First-principles data

According to HSE06+D3, C18H10F6 [P-1] (at 4 gigapascals) has a longest F bond length in the first coordination shell of 1.345 Å and a relative change in volume ΔV/V0 of -16.83 %.